Computed values

| crystal | symmetry | case | theory | remark | result |
|---|---|---|---|---|---|
| Rb3Sr5Ru4MoRe3O32 | P-4 | - | HSE06 | - | calculated bandgap 2.26 eV |
| Ti6Cd2Cu | Fmmm | +2.25% uniaxial strain along [010] | PBEsol | - | atomic volume 16.7 A^3/atom |
| FeSi-type CrSi | - | - | PBEsol+DMFT | - | long-time d-shell moment in the paramagnet (maximum over sites) 0.591 μ_B; maximum instantaneous local moment of a d shell 2.021 μ_B; mass enhancement factor 1.585 |
| NaScSnCl6 | P-31c | - | r²SCAN+rVV10 shifted to the HSE06 gap | - | n(0) 1.94; high-frequency dielectric constant ε∞ 3.75; n at 589 nm 2.01; long-wavelength birefringence 0.008; birefringence at a wavelength of 589 nm 0.005; Abbe number 17 |
| Si24C52O5H19 glass (at.%, 2.405 g/cc) | - | - | r²SCAN+rVV10 | a learned potential made the glass | pressure P 2.2 GPa |
| MgY2Au | No. 123 | - | MACE-MPA-0 (machine-learned potential) | - | ΔEf -0.48 eV atom⁻¹ |
| Fe14NiRh | No. 65 | - | r²SCAN + SOC | - | local orbital moment on Ni for spin quantisation along the a axis 0.064 μ_B; Ni orbital magnetic moment (spin quantization axis along b) 0.059 μ_B |
| In2Se2S | No. 8 | - | MACE-MPA-0+D3(BJ) (machine-learned potential) | without LO-TO splitting | ω_max(Γ) 294 cm⁻¹ |
| NiPd3Ga4 | No. 146 | - | r²SCAN | - | modulus of rigidity (G) 57.7 GPa; modulus of elasticity 153 GPa; Poisson coefficient 0.33; calculated density 9.62 g/cm^3; bulk modulus B 151 GPa; elastic anisotropy index Aᵁ 0.05 |
| Fe0.267Ru0.733Si | No. 221 | random alloy | r²SCAN | - | ΔEf -0.51 eV atom⁻¹ |
| Hf0.7La0.23Y0.07O0.868N0.655 glass | - | - | r²SCAN+rVV10 | a learned potential made the glass; this method failed its lab check; its conductivities tend to be low | vibrational thermal conductivity at 100 K in the Allen–Feldman model 0.400 W m⁻¹ K⁻¹; vibrational thermal conductivity at 150 K in the Allen–Feldman model 0.529 W m⁻¹ K⁻¹; vibrational thermal conductivity at 200 K in the Allen–Feldman model 0.625 W m⁻¹ K⁻¹; vibrational thermal conductivity at 250 K in the Allen–Feldman model 0.694 W m⁻¹ K⁻¹; vibrational thermal conductivity at 400 K in the Allen–Feldman model 0.803 W m⁻¹ K⁻¹; vibrational thermal conductivity at 500 K in the Allen–Feldman model 0.837 W m⁻¹ K⁻¹ |
| ScMg5 | No. 12 | - | r²SCAN | - | DOS at the Fermi level 0.52 per eV per atom |
| Ru(0001) bonded to BaO-terminated BaZrO3(001) | - | - | r²SCAN+rVV10 | this method failed a lab check: a work of adhesion's change between two substrates | interfacial work of separation 0.82 J/m^2; work of adhesion Wad (at most 2γ_metal) 0.82 J/m^2; θc 138 degrees |
| Sr5Nb4O15 | P-3c1 | - | revPBE | - | ΔEf -2.77 eV atom⁻¹ |
| Y2Fe12Co5 | R-3m | - | r²SCAN | - | ΔEf -0.05 eV atom⁻¹ |
| RbK2MnBr6 | No. 14 | - | r²SCAN+U+rVV10 | - | average volume of rubidium atoms by Bader partitioning 28.8 Å^3; average volume of potassium atoms by Bader partitioning 22.0 Å^3; average volume of manganese atoms by Bader partitioning 10.9 Å^3; average volume of bromine atoms by Bader partitioning 40.9 Å^3 |
| GaCr4Se8 | No. 216 | - | r²SCAN | - | spontaneous magnetization 0.45 T; spin polarization at the Fermi level 100 % |
| PuPoO4 | No. 141 | - | r²SCAN | - | formation energy relative to the convex hull 44 meV/atom; atomization energy per atom 5.09 eV atom⁻¹; calculated density 10.76 g/cm^3; energy of formation including the spin-orbit interaction -2.185 eV atom⁻¹ |
| WSnS2Te2 | No. 8 | sheet, 3-layer stack | r²SCAN+rVV10 | doubtful | energy of cleavage 0.42 J/m^2 |
| Ca3TeO6 | No. 14 | neodymium substitutional on calcium (Nd_Ca), 4e site at (0.23, 0.05, 0.74), most favorable growth conditions for the defect | r²SCAN with HSE06 band edges | - | formation energy at the VBM for charge state +1 -2.83 eV; formation energy at the VBM for charge state -1 6.16 eV |
| Cu2CdGeSe2S2 | No. 42 | nitrogen substitutional on selenium (N_Se), at the chemical potential limit most favorable to the defect | r²SCAN with HSE06 band edges | - | midgap formation energy 2.65 eV |
| In2V2O7 | No. 8 | - | r²SCAN+U shifted to the HSE06 gap | - | n(0) 2.27; high-frequency dielectric constant ε∞ 5.17; n at 589 nm 2.65; long-wavelength birefringence 0.741; birefringence at a wavelength of 589 nm 1.391; photon energy at which the direct absorption coefficient reaches 1 μm⁻¹ 2.48 eV |
| C7H15ClN2O | No. 4 | - | r²SCAN+rVV10 | - | C 2p PDOS per atom integrated over occupied states 2.9; centre of gravity of the occupied C 2p states with respect to the top of the valence band -4.76 eV; H 1s PDOS per atom integrated over occupied states 0.6; centre of gravity of the occupied H 1s states with respect to the top of the valence band -4.91 eV; O 2p PDOS per atom integrated over occupied states 4.8; centre of gravity of the occupied O 2p states with respect to the top of the valence band -3.13 eV |
| Ba2Au6GaSi | No. 225 | - | r²SCAN | - | minimum gold–silicon bond distance d_min 2.45 Å; minimum gold–gallium bond distance d_min 2.54 Å; minimum barium–gold bond distance d_min 3.52 Å |